Computed values

formula, symmetry, case, theory, E_g (G0W0/HSE06) [eV], G0W0/HSE06 lowest spin-allowed direct bandgap [eV], spin splitting of the conduction band edge (HSE06+G0W0) [eV], energy separation between spin-up and spin-down valence band maxima from one-shot GW on HSE06 [eV]
Ge2 O6 Tc1, P-31m, start: HSE06, G₀W₀@HSE06, 3.25, 3.25, 0.00, 0.00